formula	symmetry	method	mean electron effective mass [m_e]
B8As3P5	Cm, monoclinic	PBEsol	0.30